Computed values

Calculations on ZrGe$_2$F$_8$ in C2/m with r²SCAN+rVV10 shifted to the HSE06 gap yield a n$_∞$ of 1.65, an electronic part of the relative permittivity (ε$_{el}$) of 2.71, a n(589 nm) of 1.67, a birefringence in the long-wavelength limit of 0.052, a birefringence Δn at 589 nm of 0.058 and a V-number of 38. Calculations on Fr$_2$KAt$_3$ in P$\bar{3}$m1 with r²SCAN shifted to the HSE06 gap + spin-orbit coupling yield a n$_∞$ of 1.84, an electronic part of the relative permittivity (ε$_{el}$) of 3.40, a n(589 nm) of 1.93, a birefringence in the long-wavelength limit of 0.013, a birefringence Δn at 589 nm of 0.017 and a V-number of 12. With r²SCAN+U shifted to the HSE06 gap, we obtain for AgMnCl$_3$ in R$\bar{3}$ a n$_∞$ of 1.89, an electronic part of the relative permittivity (ε$_{el}$) of 3.56, a n(589 nm) of 1.92, a birefringence in the long-wavelength limit of 0.010, a birefringence Δn at 589 nm of 0.010 and a V-number of 33. Calculations on Zn3AsI3 in Pm with r²SCAN+rVV10 shifted to the HSE06 gap yield a n$_∞$ of 2.37, an electronic part of the relative permittivity (ε$_{el}$) of 5.64, a n(589 nm) of 2.54, a birefringence in the long-wavelength limit of 0.011, a birefringence Δn at 589 nm of 0.031 and a direct absorption onset at α = 1 μm⁻¹ of 2.66 eV. Calculations on Cs$_2$CaPaS$_4$ in P2/m with r²SCAN+rVV10 shifted to the HSE06 gap yield a n$_∞$ of 2.08, an electronic part of the relative permittivity (ε$_{el}$) of 4.32, a n(589 nm) of 2.19, a birefringence in the long-wavelength limit of 0.071, a birefringence Δn at 589 nm of 0.052 and a direct absorption onset at α = 1 μm⁻¹ of 2.19 eV. Calculations on C$_8$H$_3$BrS$_3$ in P2$_1$/c with r²SCAN+rVV10 shifted to the HSE06 gap yield a n$_∞$ of 2.03, an electronic part of the relative permittivity (ε$_{el}$) of 4.10, a n(589 nm) of 2.11, a birefringence in the long-wavelength limit of 0.477, a birefringence Δn at 589 nm of 0.545 and a V-number of 15. Calculations on CsHgAuS$_2$ in Cmme with r²SCAN+rVV10 shifted to the HSE06 gap yield a n$_∞$ of 2.40, an electronic part of the relative permittivity (ε$_{el}$) of 5.74, a n(589 nm) of 2.59, a birefringence in the long-wavelength limit of 0.118, a birefringence Δn at 589 nm of 0.141 and a direct absorption onset at α = 1 μm⁻¹ of 2.69 eV. With r²SCAN+rVV10 shifted to the HSE06 gap, we obtain for C$_{15}$H$_{14}$O$_2$ in P$\bar{1}$ a n$_∞$ of 1.77, an electronic part of the relative permittivity (ε$_{el}$) of 3.12, a n(589 nm) of 1.81, a birefringence in the long-wavelength limit of 0.339, a birefringence Δn at 589 nm of 0.385 and a V-number of 22. With r²SCAN shifted to the HSE06 gap, we obtain for La3SiN3Se2 in R-3 a n$_∞$ of 2.43, an electronic part of the relative permittivity (ε$_{el}$) of 5.92, a n(589 nm) of 2.57, a birefringence in the long-wavelength limit of 0.001, a birefringence Δn at 589 nm of 0.005 and a V-number of 14. With r²SCAN shifted to the HSE06 gap, we obtain for YTaPd$_2$Sn$_2$ in Pmn2$_1$ a n$_∞$ of 4.42, an electronic part of the relative permittivity (ε$_{el}$) of 19.5, a n(589 nm) of 5.06, a birefringence in the long-wavelength limit of 0.073, a birefringence Δn at 589 nm of 0.481 and a direct absorption onset at α = 1 μm⁻¹ of 1.11 eV. With r²SCAN+U shifted to the HSE06 gap, we obtain for Fe-langasite Sr$_3$Fe$_3$TaSi$_2$O$_{14}$ a n$_∞$ of 1.85, an electronic part of the relative permittivity (ε$_{el}$) of 3.43, a n(589 nm) of 1.89, a birefringence in the long-wavelength limit of 0.055, a birefringence Δn at 589 nm of 0.062 and a V-number of 29. Calculations on SrRhAtO$_6$ in P312 with r²SCAN shifted to the HSE06 gap yield a n$_∞$ of 2.85, an electronic part of the relative permittivity (ε$_{el}$) of 8.13, a birefringence in the long-wavelength limit of 1.042, a birefringence Δn at 589 nm of 0.216, a direct absorption onset at α = 1 μm⁻¹ of 1.66 eV and a calculated absorption onset relative to the band gap of 0.19 eV. Calculations on In$_2$SiClF$_5$ in I4mm with r²SCAN shifted to the HSE06 gap yield a n$_∞$ of 1.80, an electronic part of the relative permittivity (ε$_{el}$) of 3.24, a n(589 nm) of 1.86, a birefringence in the long-wavelength limit of 0.027, a birefringence Δn at 589 nm of 0.026 and a V-number of 19. Calculations on Fr2KGdAt6 in Fm-3m with r²SCAN+rVV10 shifted to the HSE06 gap yield a n$_∞$ of 1.90, an electronic part of the relative permittivity (ε$_{el}$) of 3.60, a n(589 nm) of 1.96, a V-number of 20, a direct absorption onset at α = 1 μm⁻¹ of 3.61 eV and a calculated absorption onset relative to the band gap of 0.07 eV. Calculations on Ba$_3$PoO$_6$ in P2$_1$/c with r²SCAN shifted to the HSE06 gap yield a n$_∞$ of 1.96, an electronic part of the relative permittivity (ε$_{el}$) of 3.86, a n(589 nm) of 2.02, a birefringence in the long-wavelength limit of 0.021, a birefringence Δn at 589 nm of 0.023 and a V-number of 23. Calculations on Lu$_4$Al$_2$O$_9$ in P2$_1$/c with r²SCAN shifted to the HSE06 gap yield a n$_∞$ of 1.85, an electronic part of the relative permittivity (ε$_{el}$) of 3.41, a n(589 nm) of 1.87, a birefringence in the long-wavelength limit of 0.019, a birefringence Δn at 589 nm of 0.019 and a V-number of 54.